DFT results

Formula & Space group & System & Theory & Remark & Result \\
\hline
C10H16Ag2I4N4 & P-1 & holes & HSE06 + SOC & - & Seebeck coefficient at 900 K and a carrier concentration of 1e+18 cm⁻³ 702 μV/K; Seebeck coefficient at 900 K and a carrier concentration of 1e+19 cm⁻³ 504 μV/K; Seebeck coefficient at 900 K and a carrier concentration of 1e+20 cm⁻³ 305 μV/K; Seebeck coefficient at 900 K and a carrier concentration of 1e+21 cm⁻³ 105 μV/K \\
Na$_3$Ca$_2$TaO$_6$ (sodium calcium tantalum oxide) & Fddd & electron transport & HSE06 + SOC & - & Seebeck coefficient at 900 K and a carrier concentration of 1e+18 cm⁻³ -728 μV/K; Seebeck coefficient at 900 K and a carrier concentration of 1e+19 cm⁻³ -530 μV/K; Seebeck coefficient at 900 K and a carrier concentration of 1e+20 cm⁻³ -334 μV/K; Seebeck coefficient at 900 K and a carrier concentration of 1e+21 cm⁻³ -155 μV/K \\
Ba$_2$Al$_2$O$_5$ (barium aluminum oxide) & Imma & free holes & r2SCAN + SOC & - & Seebeck coefficient at 900 K and a carrier concentration of 1e+18 cm⁻³ 817 μV/K; Seebeck coefficient at 900 K and a carrier concentration of 1e+19 cm⁻³ 619 μV/K; Seebeck coefficient at 900 K and a carrier concentration of 1e+20 cm⁻³ 421 μV/K; Seebeck coefficient at 900 K and a carrier concentration of 1e+21 cm⁻³ 227 μV/K \\
Ge2OF2 & C2/m & holes & r2SCAN + SOC & - & Seebeck coefficient at 900 K and a carrier concentration of 1e+18 cm⁻³ 766 μV/K; Seebeck coefficient at 900 K and a carrier concentration of 1e+19 cm⁻³ 568 μV/K; Seebeck coefficient at 900 K and a carrier concentration of 1e+20 cm⁻³ 370 μV/K; Seebeck coefficient at 900 K and a carrier concentration of 1e+21 cm⁻³ 177 μV/K \\
SrYAuTe$_3$ (strontium yttrium gold telluride) & P2$_1$/m & electron transport & r2SCAN + SOC & The undoped crystal's own electrons and holes change the coefficient by 10 μV/K or more up to 10¹⁸ per cm³ at 600 K and up to 10¹⁹ at 900 K, and the second set's often at heavier doping and lower temperature too. Those values hang on the gap, and on giving electrons and holes the same relaxation time. r2SCAN usually makes a gap too narrow. HSE06 gives these bands a gap of 0.79 eV & Seebeck coefficient at 900 K and a carrier concentration of 1e+18 cm⁻³ -142 μV/K; Seebeck coefficient at 900 K and a carrier concentration of 1e+19 cm⁻³ -312 μV/K; Seebeck coefficient at 900 K and a carrier concentration of 1e+20 cm⁻³ -168 μV/K \\
LaTaO4 & I41/a & holes & HSE06 + SOC & - & Seebeck coefficient at 900 K and a carrier concentration of 1e+18 cm⁻³ 860 μV/K; Seebeck coefficient at 900 K and a carrier concentration of 1e+19 cm⁻³ 662 μV/K; Seebeck coefficient at 900 K and a carrier concentration of 1e+20 cm⁻³ 464 μV/K; Seebeck coefficient at 900 K and a carrier concentration of 1e+21 cm⁻³ 265 μV/K \\
Mg$_6$SeS$_5$ & C2/m & electron transport & HSE06 + SOC & - & Seebeck coefficient at 900 K and a carrier concentration of 1e+18 cm⁻³ -593 μV/K; Seebeck coefficient at 900 K and a carrier concentration of 1e+19 cm⁻³ -396 μV/K; Seebeck coefficient at 900 K and a carrier concentration of 1e+20 cm⁻³ -207 μV/K; Seebeck coefficient at 900 K and a carrier concentration of 1e+21 cm⁻³ -69 μV/K \\
antiperovskite Ba3SnO & Pm-3m & holes & HSE06 + SOC & - & Seebeck coefficient at 900 K and a carrier concentration of 1e+18 cm⁻³ 30 μV/K; Seebeck coefficient at 900 K and a carrier concentration of 1e+19 cm⁻³ 44 μV/K; Seebeck coefficient at 900 K and a carrier concentration of 1e+20 cm⁻³ 107 μV/K; Seebeck coefficient at 900 K and a carrier concentration of 1e+21 cm⁻³ 82 μV/K \\
LaSnF$_7$ (lanthanum tin fluoride) & P2$_1$/c & free holes & HSE06 + SOC & The holes are so heavy that they may hop rather than move in bands, which the calculation assumes & Seebeck coefficient at 900 K and a carrier concentration of 1e+18 cm⁻³ 850 μV/K; Seebeck coefficient at 900 K and a carrier concentration of 1e+19 cm⁻³ 651 μV/K; Seebeck coefficient at 900 K and a carrier concentration of 1e+20 cm⁻³ 453 μV/K; Seebeck coefficient at 900 K and a carrier concentration of 1e+21 cm⁻³ 258 μV/K \\
As$_2$SeS$_2$ & P2$_1$/c & electron transport & r2SCAN + SOC & - & Seebeck coefficient at 900 K and a carrier concentration of 1e+18 cm⁻³ -590 μV/K; Seebeck coefficient at 900 K and a carrier concentration of 1e+19 cm⁻³ -395 μV/K; Seebeck coefficient at 900 K and a carrier concentration of 1e+20 cm⁻³ -204 μV/K; Seebeck coefficient at 900 K and a carrier concentration of 1e+21 cm⁻³ -65 μV/K \\
cesium hydrosulfide & I4/m & electron transport & HSE06 + SOC & - & Seebeck coefficient at 900 K and a carrier concentration of 1e+18 cm⁻³ -617 μV/K; Seebeck coefficient at 900 K and a carrier concentration of 1e+19 cm⁻³ -420 μV/K; Seebeck coefficient at 900 K and a carrier concentration of 1e+20 cm⁻³ -234 μV/K; Seebeck coefficient at 900 K and a carrier concentration of 1e+21 cm⁻³ -97 μV/K \\
C$_{12}$H$_8$FeN$_{10}$ & C2/m & electron transport & HSE06 + SOC & The electrons are so heavy that they may hop rather than move in bands, which the calculation assumes & Seebeck coefficient at 900 K and a carrier concentration of 1e+18 cm⁻³ -767 μV/K; Seebeck coefficient at 900 K and a carrier concentration of 1e+19 cm⁻³ -568 μV/K; Seebeck coefficient at 900 K and a carrier concentration of 1e+20 cm⁻³ -370 μV/K; Seebeck coefficient at 900 K and a carrier concentration of 1e+21 cm⁻³ -166 μV/K \\